DFT (r2SCAN) gives W₆RuC₇ (tungsten ruthenium carbide) (space group P6₃/mmc, hexagonal) an E_form of -0.1 eV per atom.

HISS+SOC predicts that MgAuAl₄ intermetallic (space group C2/m, monoclinic) has a lowest zone-centre optic mode frequency (negative when imaginary) of 59.34 1/cm.

DFT (r2SCAN) predicts that Sr2Ni4GeAs3 (space group P-4m2) has a C11 of 169 GPa, a C12 of 52.8 GPa, a C13 of 73.6 GPa, a C33 of 153 GPa, a C44 of 60.1 GPa and a C66 of 38.1 GPa.

DFT (r2SCAN) gives PtRuNi2Si2 (space group P4mm) a V/N of 12 A^3/atom.

r2SCAN+U predicts that Li₂MnGeO₄ (space group Pmn2₁, orthorhombic) has an average spin moment per Mn atom including induced moments of 5 Bohr magnetons.

r2SCAN with spin–orbit coupling gives negative charge carriers (e⁻) in CuSi₂P₃ (space group Imm2, orthorhombic) (remark: The undoped crystal's own electrons and holes change the coefficient by 10 μV/K or more up to 10²⁰ per cm³ at 300 K, up to 10²⁰ at 600 K and up to 10²⁰ at 900 K, and the second set's often at heavier doping and lower temperature too. Those values hang on the overlap, and on giving electrons and holes the same relaxation time. r2SCAN can close a real gap. HSE06 gives these bands a gap of 0.27 eV) a maximum power factor divided by relaxation time at 300 K of 13 ×10¹⁰ W/(m K² s), a maximum power factor divided by relaxation time at 600 K of 40 ×10¹⁰ W/(m K² s) and a maximum power factor divided by relaxation time at 900 K of 69 ×10¹⁰ W/(m K² s).

DFT (r2SCAN) predicts that MgZrAu2 (space group P4/mmm) has a zz component of the Mg electric-field-gradient tensor in its principal axis system of 0.28 ×10²¹ V/m², an EFG asymmetry (Mg) of 0.00, a magnitude of the Mg quadrupole coupling constant of 1.34 MHz, a maximum magnesium nuclear quadrupole resonance (NQR) frequency of 0.402 MHz, a zz component of the Zr electric-field-gradient tensor in its principal axis system of 1.29 ×10²¹ V/m² and an EFG asymmetry (Zr) of 0.00.

r2SCAN0 predicts that ZrS₂ (zirconium sulfide) (space group Pca2₁, orthorhombic) has a calculated Eg of 2.6 eV. When ZrS2 (C6, P-3m1) is measured, the band gap is 1.68 eV (indirect).

r2SCAN+U ΔSCF, scaled to measurement gives LaAlBr₆ (lanthanum aluminum bromide) (space group Pnna, orthorhombic) an estimated lowest 4f→5d absorption energy of Ce³⁺ of 3.51 eV.

DFT (r2SCAN) predicts that Y₅CS₄ (space group I4/mmm, tetragonal) has an unscreened Drude ħω_p of 4.47 eV, a minimum Drude plasma frequency over polarization directions of 3.13 eV, a lowest bulk plasmon energy of 17.49 eV, a percentage of solar radiation absorbed by an opaque slab of 48 %, a fraction of daylight transmitted by a 10-nm-thick film of 62 % and a width of the photon-energy range with hyperbolic dispersion of 0.22 eV.

r2SCAN+U predicts that LiCeP4O12 (space group C2/c) has a saturation magnetization of 0.050 T.

r2SCAN with HSE06 band edges predicts that F_O in kyanite (Al₂SiO₅) (site 2i at 0.32 0.12 0.32) (remark: further charges may be stable) has a (+1/-1) level relative to the valence band maximum of 7.09 eV and a (+1/-1) level's depth below the conduction band minimum of 0.61 eV.